When ScRh3Ge2 in P6/mmm is calculated with r2SCAN meta-GGA, the volume of the conventional unit cell is 97.38 Å³ and the number of atoms in the cell is 6.
We ran SCAN on AuGaS2 in I-42d and found that its volume of the conventional unit cell (16 atoms) is 338.3 Å³.
When BaScAgTe3 in Cmcm is calculated with DFT (PBEsol), the unit cell volume (24 atoms) is 703.3 Å³.
When KNiTeO6 in P312 is calculated with r2SCAN+rVV10, the conventional cell volume is 128.4 Å³, the number of atoms in the cell is 9 and the volume per atom is 14.27 Å³.
When SrCaTe2 in P4/mmm is calculated with MS0, the unit cell volume is 142.9 Å³ and the number of formula units Z is 1.
When LuCuTe2 in P3m1 is calculated with r2SCAN+rVV10, the cell volume (Z = 1) is 107.4 Å³ and the volume per atom is 26.86 Å³.
We ran r2SCAN meta-GGA on Pt5Cu2Sn in P4/mmm and found that its conventional cell volume is 118.8 Å³, its number of atoms in the cell is 8 and its volume per atom is 14.85 Å³.
We ran r2SCAN+rVV10 on Pb(OH)I in Pnma and found that its unit cell volume is 341.6 Å³ and its number of atoms in the cell is 16.
When L12 TiAl3 in Pm-3m is calculated with DFT-LDA, the conventional cell volume (4 atoms) is 59.62 Å³.
When SrInAl in C2/m is calculated with r2SCAN meta-GGA, the cell volume (12 atoms) is 328.9 Å³.
When K2CaZn2Te4 in C2/m is calculated with r2SCAN+SOC, the volume of the unit cell (Z = 2) is 591.7 Å³.
When TiVIn2 in P4/mmm is calculated with r2SCAN meta-GGA, the unit cell volume (Z = 1) is 74.92 Å³ and the volume per atom is 18.73 Å³.
We ran r2SCAN+rVV10 on PrZrCl7 in P-1 and found that its cell volume is 1981 Å³ and its number of formula units Z is 8.
When Mg3ZnO4 in Pm-3m is calculated with rigid-ion Morse (force field), the unit cell volume (8 atoms) is 75.28 Å³.
When GaBiS2 in P2/c is calculated with OFR2, the unit cell volume is 177.6 Å³, the number of formula units Z is 2 and the volume per atom is 22.20 Å³.
When calcium hexafluoroplumbate (CaPbF6) in R-3 is calculated with PET-MAD-S 1.6+D3(BJ) (machine-learned potential), the unit cell volume (hexagonal axes) is 295.2 Å³ and the number of atoms in the cell is 24.
When DyMnGe in Pnma is calculated with r2SCAN meta-GGA, the unit cell volume is 236.9 Å³, the number of atoms in the cell is 12 and the volume per atom is 19.74 Å³.
When Ca3Y in P4/nmm is calculated with r2SCAN meta-GGA, the unit-cell volume (Z = 2) is 323.5 Å³ and the volume per atom is 40.43 Å³.
When Mg2CrRuO6 in P-31c is calculated with r2SCAN+rVV10, the unit cell volume (20 atoms) is 202.2 Å³ and the volume per atom is 10.11 Å³.
We ran SevenNet-l3i5 (machine-learned potential) on InB5AsSb5 in P3m1 and found that its unit cell volume is 237.4 Å³, its number of atoms in the cell is 12 and its volume per atom is 19.78 Å³.
When Cd6S3SeTe2 in P3m1 is calculated with PET-OMat-S (machine-learned potential), the conventional cell volume is 359.9 Å³, the number of atoms in the cell is 12 and the volume per atom is 30.00 Å³.
When Sc3InAlN5 in R3m is calculated with PET-MAD-S 1.6 (machine-learned potential), the volume of the conventional unit cell (hexagonal axes) is 328.0 Å³ and the number of formula units Z is 3.
We ran DFT (PBEsol) on K2YTlI6 in R3 and found that its unit cell volume (hexagonal axes) is 1357 Å³ and its number of atoms in the cell is 30.
When CsCl-type cesium auride is calculated with DFT-LDA, the volume of the unit cell (2 atoms) is 66.85 Å³ and the volume per atom is 33.43 Å³.